Computed values

Calculations on LaYGeI₂ in P2/m, #10 with r2SCAN+rVV10 yield a conventional cell volume (10 atoms) of 349.7 Å³.
With r2SCAN meta-GGA, we obtain for CuAlS₂ in P4₂/m, #84 a conventional cell volume of 190.2 Å³, a number of atoms in the cell of 8 and a volume per atom of 23.78 Å³.
With PET-OMat-S (machine-learned potential), we obtain for CsPbCl₃ in I4/mcm, #140 a conventional cell volume (20 atoms) of 734.3 Å³.
With r2SCAN meta-GGA, we obtain for Cu₃Au₂Al in Cmmm, #65 a conventional cell volume of 336.7 Å³ and a number of formula units Z of 4.
With DFT (PBE), we obtain for Zr2GeO6 in P-3m1 a conventional cell volume (Z = 1) of 95.58 Å³ and a volume per atom of 10.62 Å³.
With r2SCAN meta-GGA, we obtain for V₂InN in R-3m, #166 a conventional cell volume (hexagonal axes) of 157.6 Å³ and a number of formula units Z of 3.
With r2SCAN+rVV10, we obtain for RbKHgGe in Ama2, #40 a conventional cell volume of 548.6 Å³, a number of formula units Z of 4 and a volume per atom of 34.29 Å³.
Calculations on CuPbAsO₄ in P-1, #2 with r2SCAN meta-GGA yield a conventional cell volume (14 atoms) of 214.7 Å³.
With r2SCAN+rVV10, we obtain for LaGaTe₂ in P2₁/m, #11 a conventional cell volume (8 atoms) of 234.9 Å³.
Calculations on PtTe in R-3m, #166 with r2SCAN+D3(BJ) yield a conventional cell volume (hexagonal axes) of 273.5 Å³ and a number of atoms in the cell of 12.
With r2SCAN+rVV10+SOC, we obtain for ordered Ba₀.₂₅Ca₀.₇₅Si₂ in R32, #155 a conventional cell volume (hexagonal axes) of 802.0 Å³ and a number of atoms in the cell of 36.
With r2SCAN meta-GGA, we obtain for KLi₂GdN₂ in P-3m1, #164 a conventional cell volume (6 atoms) of 84.78 Å³.